Computed values

Ti₃Cu₄ [I4/mmm] by AM05 -> unit-cell volume (14 atoms) 188.6 Å³
Pb₃CdTe₄ [P-43m] by PBEsol -> unit-cell volume 344.9 Å³, number of atoms in the cell 8
Ga₂Al₂As₃Bi [Cm] by PET-MAD-S 1.6 (machine-learned potential) -> unit-cell volume (Z = 2) 400.6 Å³
C₂H₂I₂ [P2₁/c] by r²SCAN+rVV10 -> unit-cell volume 249.2 Å³, number of atoms in the cell 12
B3 BeTe by GFN1-xTB (tight binding) -> unit-cell volume (Z = 4) 171.4 Å³
VNbC₂ [Pmm2] by MS-PBEl -> unit-cell volume (Z = 1) 41.75 Å³
Cr₂W₂N₃ [P-3m1] by r2SCAN -> unit-cell volume (7 atoms) 72.03 Å³, volume per atom 10.29 Å³
CdCuZn₂Se₄ [I-42m] by LDA -> unit-cell volume (16 atoms) 355.9 Å³